We ran optB88-vdW on MoSTe (R3m) and found that its volume of the conventional unit cell (hexagonal axes) is 198.4 Å³ and its number of formula units Z is 3. We ran r2SCAN+rVV10 on monoclinic MgNb2RuSe6 (P2/m, monoclinic) and found that its volume of the conventional unit cell (80 atoms) is 1590 Å³. We ran r²SCAN on tetragonal Al2PrZn2 (I4/mmm, tetragonal) and found that its volume of the conventional unit cell (10 atoms) is 192.2 Å³. When orthorhombic AlAu4 (Cmmm, orthorhombic) is calculated with GGA-PBEsol, the volume of the conventional unit cell is 176.7 Å³, the number of formula units Z is 2 and the volume per atom is 17.67 Å³. When monoclinic AsSbSe4 (P2_1, monoclinic) is calculated with r2SCAN+rVV10, the volume of the conventional unit cell is 649.0 Å³, the number of formula units Z is 4 and the volume per atom is 27.04 Å³. When orthorhombic Cs2O4W (Pnma, orthorhombic) is calculated with r2SCAN+rVV10, the volume of the conventional unit cell is 631.7 Å³ and the number of atoms in the cell is 28. We ran r²SCAN on cubic GaLiRuSn (F-43m, cubic) and found that its volume of the conventional unit cell is 246.4 Å³ and its number of atoms in the cell is 16. When hexagonal GeHfRh (P-62m, hexagonal) is calculated with r²SCAN, the volume of the conventional unit cell is 146.7 Å³ and the number of atoms in the cell is 9. We ran SevenNet-l3i5 (machine-learned potential) on cubic Ba2BiTaO6 (Fm-3m) and found that its volume of the conventional unit cell (40 atoms) is 656.1 Å³. When monoclinic CGe7 (Cm, monoclinic) is calculated with LDA, the volume of the conventional unit cell is 308.7 Å³ and the number of formula units Z is 2. We ran GGA-PBEsol on LaOH (F-43m) and found that its volume of the conventional unit cell is 177.1 Å³, its number of atoms in the cell is 12 and its volume per atom is 14.76 Å³. When monoclinic NbPtS3Te (Pm, monoclinic) is calculated with BEEF-vdW, the volume of the conventional unit cell is 130.9 Å³ and the number of atoms in the cell is 6.